Calculated properties

Formula & Space group & Functional & Refractive index in r2SCAN & Birefringence in r2SCAN \\
\hline
ScCuSrS3 & Cmcm & r2SCAN, on the structure from HSE06, of the electrons alone, at long wavelengths & 2.608 & 0.290 \\